First-principles data

r²SCAN gives MgPt2O4(OH)2 in P63/m a volume of the unit cell of 1067 Å³ and a number of atoms in the cell of 66.
r²SCAN gives LiGdCl4 (lithium gadolinium chloride) in No. 88 a unit-cell volume (24 atoms) of 552.0 Å³ and a volume per atom of 23.00 Å³.
r2SCAN0 predicts that Pd8Pt7WF48 (palladium platinum tungsten fluoride) in No. 148 has a unit-cell volume (hexagonal axes) of 2532 Å³, a number of atoms in the cell of 192 and a volume per atom of 13.19 Å³.
OFR2 gives SrMgCu2Zn2 intermetallic in No. 164 a unit cell volume of 113.2 Å³ and a number of formula units Z of 1.
MACE-MPA-0 (machine-learned potential) predicts that Li2CaSi in Pm-3m has a unit cell volume of 323.5 Å³ and a number of formula units Z of 4.
GGA-PBE gives Ba2Pt in P-3m1 a cell volume V (3 atoms) of 138.0 Å³.
r2SCAN+rVV10 gives Ti3Sn2O10 (titanium tin oxide) in No. 113 a unit cell volume (Z = 2) of 330.3 Å³.
AM05 predicts that antifluorite Mg2Ge in Fm-3m has a unit cell volume (12 atoms) of 262.3 Å³.
rVV10 predicts that ordered Mo0.75W0.25Te2 in No. 187 has a volume of the conventional unit cell (12 atoms) of 346.4 Å³.
GGA-PBEsol predicts that Cs5P5Se12 in No. 81 has a volume of the unit cell (44 atoms) of 1437 Å³.
r²SCAN gives Lu3NiGa2In3 intermetallic in No. 189 a volume of the unit cell of 184.3 Å³ and a number of atoms in the cell of 9.
r²SCAN gives Al8P5Bi3 in Pm a cell volume V (Z = 1) of 387.4 Å³.
r2SCAN+rVV10 predicts that CsRbGeOSe2 in No. 2 has a unit-cell volume (12 atoms) of 380.2 Å³.
PET-OMAD-S (machine-learned potential) predicts that HfTa2C2 in Immm has a unit cell volume (10 atoms) of 134.2 Å³.
HISS predicts that RuRh3Al4 intermetallic in No. 123 has a volume of the unit cell of 103.5 Å³ and a number of atoms in the cell of 8.
DFT-LDA predicts that α-Si3N4 in No. 159 has a volume of the conventional unit cell of 290.8 Å³ and a number of formula units Z of 4.